Calculations on Li3Mg2RuO6 [C2/m] with r2SCAN yield an energy above the convex hull of 0.0 meV atom⁻¹, an atomisation energy per atom of 4.82 eV per atom and a ρ of 4.04 g/cm3. Calculations on KNa2SmI6 [No. 146] with r²SCAN+rVV10 (remark: 4f levels left out) yield an energy above the convex hull of 37 meV atom⁻¹, a ρ of 4.05 g/cm3 and a formation energy with SOC of -1.537 eV per atom. With r2SCAN, we obtain for Sr4N2HBr [No. 166] an energy above the convex hull of 4 meV atom⁻¹, an atomisation energy per atom of 3.69 eV per atom and a ρ of 4.31 g/cm3. With r2SCAN, we obtain for Ta4Rh5Sb5 [I-4] an energy above the convex hull of 0.0 meV atom⁻¹, an atomisation energy per atom of 5.70 eV per atom, a ρ of 10.61 g/cm3 and a formation energy with SOC of -0.570 eV per atom. With r²SCAN+rVV10, we obtain for KMgIrCl6 [No. 163] an energy above the convex hull of 26 meV atom⁻¹, an atomisation energy per atom of 3.61 eV per atom, a ρ of 3.34 g/cm3 and a formation energy with SOC of -1.595 eV per atom. With r²SCAN+U, we obtain for AgMnO2 [No. 63] an energy above the convex hull of 0.0 meV atom⁻¹ and a ρ of 6.41 g/cm3. With r2SCAN, we obtain for La4CrOSe6 [No. 31] an energy above the convex hull of 25 meV atom⁻¹, an atomisation energy per atom of 5.38 eV per atom and a ρ of 6.18 g/cm3. Calculations on Na2ZnMn2O6 [No. 12] with r²SCAN+U yield an energy above the convex hull of 0.0 meV atom⁻¹ and a ρ of 4.39 g/cm3. With r²SCAN+rVV10, we obtain for SbCl5 [No. 14] an energy above the convex hull of 0.0 meV atom⁻¹, an atomisation energy per atom of 2.47 eV per atom, a ρ of 3.07 g/cm3 and a formation energy with SOC of -0.902 eV per atom. Calculations on CaLa9Cr5Ti5O30 [No. 1] with r²SCAN+U yield an energy above the convex hull of 17 meV atom⁻¹ and a ρ of 6.25 g/cm3. With r2SCAN, we obtain for glaserite K3Na(SO4)2 an energy above the convex hull of 0.0 meV atom⁻¹, an atomisation energy per atom of 4.34 eV per atom and a ρ of 2.73 g/cm3. Measurements on it find a density of 2.7 g/cm³ (glaserite (aphthitalite)). Calculations on ErCo(CN)6 [P63/mmc] with r2SCAN (remark: 4f levels left out) yield an energy above the convex hull of 234 meV atom⁻¹ and a ρ of 2.09 g/cm3. With r2SCAN, we obtain for CsKPbO3 [No. 15] an energy above the convex hull of 0.0 meV atom⁻¹, an atomisation energy per atom of 3.53 eV per atom, a ρ of 5.71 g/cm3 and a formation energy with SOC of -1.347 eV per atom. Calculations on Li2MgCdBi2 [No. 115] with r²SCAN+rVV10 yield an energy above the convex hull of 5 meV atom⁻¹, an atomisation energy per atom of 2.33 eV per atom, a ρ of 6.05 g/cm3 and a formation energy with SOC of -0.397 eV per atom. Calculations on Cs2PbTa2O7 [No. 44] with r2SCAN yield an energy above the convex hull of 18 meV atom⁻¹, an atomisation energy per atom of 5.90 eV per atom, a ρ of 7.95 g/cm3 and a formation energy with SOC of -2.542 eV per atom. Calculations on Eu2Mg3H10 [No. 12] with r2SCAN yield an energy above the convex hull of 14 meV atom⁻¹, an atomisation energy per atom of 2.62 eV per atom and a ρ of 3.89 g/cm3. Calculations on CoRhTiSe4 [Cm] with r2SCAN yield an energy above the convex hull of 12 meV atom⁻¹, an atomisation energy per atom of 4.35 eV per atom and a ρ of 6.67 g/cm3. With r²SCAN+rVV10, we obtain for CsPbVS4 [P21/m] an energy above the convex hull of 0.0 meV atom⁻¹, an atomisation energy per atom of 4.09 eV per atom, a ρ of 4.27 g/cm3 and a formation energy with SOC of -1.031 eV per atom. Calculations on SnO2Se2Cl8 [No. 15] with r²SCAN+rVV10 yield an energy above the convex hull of 0.0 meV atom⁻¹, an atomisation energy per atom of 2.79 eV per atom, a ρ of 2.97 g/cm3 and a formation energy with SOC of -0.857 eV per atom. With r2SCAN, we obtain for Sm3NiAlS7 [No. 173] (remark: 4f levels left out) an energy above the convex hull of 0.0 meV atom⁻¹, a ρ of 4.98 g/cm3 and a total mag. moment w/o 4f contribution of 0.00 μB per formula unit. With r2SCAN, we obtain for ScRhO3 [Pnma] an energy above the convex hull of 22 meV atom⁻¹, an atomisation energy per atom of 5.95 eV per atom and a ρ of 6.27 g/cm3. With r2SCAN, we obtain for CsTlCdF6 [No. 74] an energy above the convex hull of 44 meV atom⁻¹, an atomisation energy per atom of 3.41 eV per atom, a ρ of 5.09 g/cm3 and a formation energy with SOC of -2.378 eV per atom. Calculations on BaSr2PbBr8 [Pmmm] with r²SCAN+rVV10 yield an energy above the convex hull of 33 meV atom⁻¹, an atomisation energy per atom of 3.84 eV per atom, a ρ of 4.71 g/cm3 and a formation energy with SOC of -2.055 eV per atom. With r2SCAN, we obtain for Ca4Mg4Ru3H22 [No. 215] an energy above the convex hull of 0.0 meV atom⁻¹, an atomisation energy per atom of 3.15 eV per atom and a ρ of 3.07 g/cm3. With r²SCAN+rVV10, we obtain for Na3NpCl6 [No. 148] an energy above the convex hull of 60 meV atom⁻¹, an atomisation energy per atom of 3.86 eV per atom, a ρ of 3.18 g/cm3 and a formation energy with SOC of -2.218 eV per atom. With r2SCAN, we obtain for Tl4Zn3F10 [No. 139] an energy above the convex hull of 0.0 meV atom⁻¹, an atomisation energy per atom of 3.56 eV per atom, a ρ of 7.76 g/cm3 and a formation energy with SOC of -2.249 eV per atom. Calculations on Rb2LiInP2 [No. 72] with r²SCAN+rVV10 yield an energy above the convex hull of 0.0 meV atom⁻¹, an atomisation energy per atom of 2.80 eV per atom and a ρ of 3.69 g/cm3. Calculations on Ba3Mo2O9 [R-3c] with r2SCAN yield an energy above the convex hull of 8 meV atom⁻¹, an atomisation energy per atom of 5.86 eV per atom and a ρ of 6.02 g/cm3. With r²SCAN+U+rVV10, we obtain for CoOF3 [C2/m] an energy above the convex hull of 138 meV atom⁻¹ and a ρ of 3.75 g/cm3. With r2SCAN, we obtain for Ho3AuO6 [No. 2] (remark: 4f levels left out) an energy above the convex hull of 0.0 meV atom⁻¹, a ρ of 9.85 g/cm3 and a formation energy with SOC of -3.054 eV per atom. With r2SCAN, we obtain for CaGd2O4 [No. 227] an energy above the convex hull of 78 meV atom⁻¹, an atomisation energy per atom of 6.57 eV per atom and a ρ of 6.03 g/cm3. With r²SCAN+U+rVV10, we obtain for Na6VBr8 [No. 225] an energy above the convex hull of 8 meV atom⁻¹ and a ρ of 3.44 g/cm3.